Simulation summary

r²SCAN run on monoclinic CuNb2O6 (P21/c) finished: ⟨q_Bader⟩(Cu) = 1.32 e, ⟨q_Bader⟩(Nb) = 2.84 e, ⟨q_Bader⟩(O) = -1.17 e
r2SCAN+rVV10 run on monoclinic platinum bismuth telluride (PtBi3Te) (No. 11) finished: ⟨q_Bader⟩(Pt) = -0.86 e, ⟨q_Bader⟩(Bi) = 0.46 e, ⟨q_Bader⟩(Te) = -0.54 e
r²SCAN run on Mg2ZnWN4 (I-42m) finished: ⟨q_Bader⟩(Mg) = 1.70 e, ⟨q_Bader⟩(Zn) = 1.12 e, ⟨q_Bader⟩(W) = 2.47 e, ⟨q_Bader⟩(N) = -1.75 e
r2SCAN+rVV10 run on monoclinic barium hafnium telluride (Ba2HfTe4) (No. 11) finished: ⟨q_Bader⟩(Ba) = 1.44 e, ⟨q_Bader⟩(Hf) = 1.71 e, ⟨q_Bader⟩(Te) = -1.15 e
r²SCAN run on Sc5MgIr6 (Immm) finished: ⟨q_Bader⟩(Sc) = 1.62 e, ⟨q_Bader⟩(Mg) = 1.62 e, ⟨q_Bader⟩(Ir) = -1.62 e
r²SCAN run on triclinic CuPH2Se4 (No. 1) finished: ⟨q_Bader⟩(Cu) = 0.42 e, ⟨q_Bader⟩(P) = 0.48 e, ⟨q_Bader⟩(H) = -0.01 e, ⟨q_Bader⟩(Se) = -0.22 e
r2SCAN+U run on orthorhombic aluminum vanadium oxide (Al4VO7) (No. 63) finished: ⟨q_Bader⟩(Al) = 2.56 e, ⟨q_Bader⟩(V) = 1.56 e, ⟨q_Bader⟩(O) = -1.69 e
r2SCAN+U run on CuSO4 (P-42c) finished: ⟨q_Bader⟩(Cu) = 1.28 e, ⟨q_Bader⟩(S) = 4.05 e, ⟨q_Bader⟩(O) = -1.33 e
r²SCAN run on NaRuO2 (C2/m) finished: ⟨q_Bader⟩(Na) = 0.87 e, ⟨q_Bader⟩(Ru) = 1.43 e, ⟨q_Bader⟩(O) = -1.15 e
r²SCAN run on CaSn (I4/mmm) finished: ⟨q_Bader⟩(Ca) = 1.32 e, ⟨q_Bader⟩(Sn) = -1.32 e
r²SCAN run on hexagonal Hf-Zr-Rh-Bi compound Hf3Zr3RhBi2 (No. 189) finished: ⟨q_Bader⟩(Hf) = 0.99 e, ⟨q_Bader⟩(Zr) = 1.00 e, ⟨q_Bader⟩(Rh) = -2.61 e, ⟨q_Bader⟩(Bi) = -1.69 e
r2SCAN+U run on trigonal MoSrAsO6 (No. 149) finished: ⟨q_Bader⟩(Sr) = 1.72 e, ⟨q_Bader⟩(Mo) = 2.66 e, ⟨q_Bader⟩(As) = 2.85 e, ⟨q_Bader⟩(O) = -1.21 e
r²SCAN run on Rh3Pt (C2/m) finished: ⟨q_Bader⟩(Rh) = 0.08 e, ⟨q_Bader⟩(Pt) = -0.25 e
r²SCAN run on RbGeSbO5 (Pna21) finished: ⟨q_Bader⟩(Rb) = 0.89 e, ⟨q_Bader⟩(Ge) = 2.49 e, ⟨q_Bader⟩(Sb) = 3.14 e, ⟨q_Bader⟩(O) = -1.30 e
r2SCAN+rVV10 run on orthorhombic PdN2Se (No. 63) finished: ⟨q_Bader⟩(Pd) = 0.19 e, ⟨q_Bader⟩(N) = -0.01 e, ⟨q_Bader⟩(Se) = -0.18 e
r2SCAN+rVV10 run on triclinic C9H11Br2NO2 (No. 2) finished: ⟨q_Bader⟩(C) = 0.28 e, ⟨q_Bader⟩(H) = 0.10 e, ⟨q_Bader⟩(O) = -1.19 e, ⟨q_Bader⟩(N) = -1.03 e, ⟨q_Bader⟩(Br) = -0.10 e
r²SCAN run on LaRhZn2 (Cmcm) finished: ⟨q_Bader⟩(La) = 1.39 e, ⟨q_Bader⟩(Rh) = -1.10 e, ⟨q_Bader⟩(Zn) = -0.14 e
r²SCAN run on Cr2MnCo (Pmmm) finished: ⟨q_Bader⟩(Cr) = 0.24 e, ⟨q_Bader⟩(Mn) = 0.18 e, ⟨q_Bader⟩(Co) = -0.66 e
r²SCAN run on monoclinic zirconium molybdenum oxide (ZrMoO5) (No. 15) finished: ⟨q_Bader⟩(Zr) = 2.73 e, ⟨q_Bader⟩(Mo) = 2.77 e, ⟨q_Bader⟩(O) = -1.10 e
r²SCAN run on rhombohedral Y-Mg-Ni compound Y3MgNi8 (No. 160) finished: ⟨q_Bader⟩(Y) = 1.50 e, ⟨q_Bader⟩(Mg) = 1.52 e, ⟨q_Bader⟩(Ni) = -0.75 e
r2SCAN+U run on modified pyrochlore Fe2RbF6 finished: ⟨q_Bader⟩(Rb) = 0.93 e, ⟨q_Bader⟩(Fe) = 1.88 e, ⟨q_Bader⟩(F) = -0.78 e
r²SCAN run on rhombohedral bismuth vanadium oxide (Bi6VO12) (No. 148) finished: ⟨q_Bader⟩(Bi) = 1.99 e, ⟨q_Bader⟩(V) = 2.36 e, ⟨q_Bader⟩(O) = -1.19 e
r²SCAN run on monoclinic zirconium ruthenium silicide (Zr3Ru2Si4) (No. 12) finished: ⟨q_Bader⟩(Zr) = 1.57 e, ⟨q_Bader⟩(Ru) = -1.33 e, ⟨q_Bader⟩(Si) = -0.52 e
r²SCAN run on orthorhombic MgIn2S4 (magnesium indium sulfide) (No. 62) finished: ⟨q_Bader⟩(Mg) = 1.71 e, ⟨q_Bader⟩(In) = 1.40 e, ⟨q_Bader⟩(S) = -1.13 e